## PrSbTe (P4/nmm, #129)
r²SCAN results
unit cell volume: 184.2 Å³
number of formula units Z: 2
volume per atom: 30.70 Å³

## TiTaMo4 (Cmmm)
r²SCAN results
conventional cell volume (12 atoms): 192.0 Å³
volume per atom: 16.00 Å³

## ordered In0.5Ga0.25Al0.25P (Cm, #8)
GFN1-xTB (tight binding) results
volume of the conventional unit cell (16 atoms): 382.1 Å³

## ordered In0.75Ga0.25P0.5As0.5 (Cm, #8)
PBE results
unit cell volume (16 atoms): 423.3 Å³